Calculated properties

We ran r2SCAN+U shifted to the HSE06 gap on F6FeV (R-3, no. 148) and found that its calculated onset above band gap is 0.17 eV, its onset of direct absorption at 10 per μm is 2.77 eV, its direct absorption at 589 nm is 0.00 per μm and its efficiency of an ideal solar cell 0.5 μm thick by direct absorption is 7.5 %.
We ran HSE06 hybrid DFT on Na2CdSiSe4 (I-42m) and found that its calculated smallest direct gap is 3.033 eV.
When LiPb2PaS5 (Cmc21) is calculated with r2SCAN+rVV10, the electrons per atom (filled shells, Pb 6s) is 1.9, the band centre from the valence band top (filled shells, Pb 6s) is -6.79 eV, the electrons per atom (filled shells, Pb 6p) is 1.5, the electrons per atom (filled shells, Pa 6d) is 2.8, the electrons per atom (filled shells, Pa 5f) is 1.7 and the band centre from the valence band top (filled shells, Pa 5f) is -1.61 eV.
We ran r2SCAN meta-GGA on UNi4P2 (P42/mnm) and found that its states at the Fermi level per eV per atom of its element (U 6d) is 0.33, its states at the Fermi level per eV per atom of its element (U 5f) is 1.12, its states at the Fermi level per eV per atom of its element (Ni 3d) is 0.71 and its states at the Fermi level per eV per atom of its element (P 3p) is 0.31.
When Mg2Sc2Cu4B (I4/mmm) is calculated with MGGAC, the density of states within about 0.2 eV of the Fermi level is 0.494 states/eV per atom.
We ran r2SCAN meta-GGA on Ge2NbV2Zr (P4mm, no. 99) and found that its bulk modulus is 156 GPa.
We ran r2SCAN+rVV10 on Cu2GaInSe2Te2 (C2, no. 5) and found that its energy above hull is 34 meV/atom, its cohesive energy is 3.46 eV/atom, its density is 5.89 g/cm³ and its formation energy with spin-orbit coupling is -0.408 eV/atom.
We ran r2SCAN meta-GGA on a neutral rubidium vacancy in FeRbSe2 (C2/c, no. 15) (32-atom supercell) (remark: doubtful: the moment doesn't fit the electron count, so bands are partly filled on this k-mesh) and found that its net spin moment of the cell is 0.547 μB and its largest spin moment on one atom is 3.411 μB.
When Al2B2BaO7 (R32, no. 155) is calculated with r2SCAN meta-GGA, the refractive indices for light polarised (across c) is 1.576 and the refractive indices for light polarised (along c) is 1.499.
When Ba2CeThP4 (P2/m) is calculated with HSE06 hybrid DFT, the calculated band gap is 0.87 eV.
When a neutral lanthanum vacancy in LaNO2Sc2 (P-3m1, no. 164) (54-atom supercell, referenced to the pure elements) is calculated with HSE06 hybrid DFT (remark: doubtful: it includes the strain energy of another functional's geometry), the formation energy is 0.69 eV.
When LaNiBi2 (P4/nmm) (on the lattice of LaPdBi2) is calculated with SevenNet-l3i5 (machine-learned potential), the lowest optical phonon at the zone centre (negative if imaginary) is -34.57 cm⁻¹.
When BiO6P2 (Cmcm, no. 63) is calculated with r2SCAN meta-GGA, the colour CIELAB (L*) is 34, the colour CIELAB (a*) is 0.00, the colour CIELAB (b*) is -6 and the colour CIELAB (C*) is 6.
When GeIrV6 (Pm-3, no. 200) is calculated with r2SCAN meta-GGA, the formation energy is -0.45 eV per atom.
We ran r2SCAN meta-GGA on Gd2Se5U (Pnma, no. 62) and found that its mean electron effective mass is 2.50 electron masses.
Experimentally, O10P4 (R3c) has a formation enthalpy of -2.209 eV/atom (hexagonal (H form), 298 K). When H-form O10P4 is calculated with revPBE, the formation energy is -1.81 eV per atom.
We ran r2SCAN meta-GGA on AgSnSeF (P4/nmm) and found that its distance to the next valence band is 0.56 eV.
When a (10-2)-oriented B2Fe2O5 surface (P-1, no. 2) is calculated with r2SCAN+U, the surface ionization energy is 4.83 eV.
When RbLi2NbS4 (I-42m) is calculated with r2SCAN+SOC, the r2SCAN gap with the coupling is 2.43 eV.
We ran EAM (force field) on AgW6 (C2/m, no. 12) and found that its lowest optical phonon at the zone centre (negative if imaginary) is 121.9 cm⁻¹.
When Fe(CF3SO3)2·6H2O (P-1, no. 2) is calculated with HSE06 hybrid DFT, the sizes of the largest moments within atomic spheres (Fe) is 3.51 μB.
We ran PET-MAD-S 1.6 (machine-learned potential) on Ag5Pd (Cmmm, no. 65) (+0.8% biaxial strain parallel to (100)) and found that its lowest optical phonon at the zone centre (negative if imaginary) is 84.89 cm⁻¹.
When N4SiTa3 (Pm-3m, no. 221) is calculated with r2SCAN meta-GGA, the volume is 10.6 Å³ per atom.
We ran r2SCAN meta-GGA on TaV4W (Cmmm, no. 65) and found that its elastic Debye temperature is 276.9 K.